Simulation summary

1. Eu2Sc2Ni7Ge2 [#55]: PBE+U (remark: another spin order may be lower) net moment 14.12 μB/formula unit